Calculations on Nb2Mn3Mo (R-3m) with DFT-r2SCAN (remark: doubtful; another spin order may be lower) yield a total magnetic moment per formula unit of 5.1 μB.